First-principles data

Crystal  Symmetry  Method  Result
orthorhombic NbSe<sub>2</sub>F  Amm2  GGA-PBEsol  unit-cell volume 425.2 Å³; number of formula units Z 4
n = 2 Ruddlesden–Popper Sr<sub>3</sub>Ti<sub>2</sub>O<sub>7</sub>  -  MACE-MPA-0 (machine-learned potential)  unit-cell volume (24 atoms) 318.7 Å³
trigonal IrNi<sub>4</sub>Ag  P3m1  HSE  conventional cell volume 78.62 Å³; number of atoms in the cell 6
trigonal MgCeNi<sub>2</sub>P<sub>2</sub>  P-3m1  HSE  unit cell volume (6 atoms) 90.92 Å³
tetragonal TiNi<sub>14</sub>Ga  P4/mmm  r²SCAN  volume of the conventional unit cell (Z = 1) 174.4 Å³
L12 ScRh<sub>3</sub>  -  BLYP  cell volume 63.44 Å³; number of atoms in the cell 4; volume per atom 15.86 Å³
W2MoAl  P42/mmc  PET-OMAD-S (machine-learned potential)  volume of the conventional unit cell (8 atoms) 120.8 Å³
trigonal Mn<sub>2</sub>Fe<sub>3</sub>Al<sub>4</sub>  P-3m1  r²SCAN  volume of the unit cell 117.7 Å³; number of formula units Z 1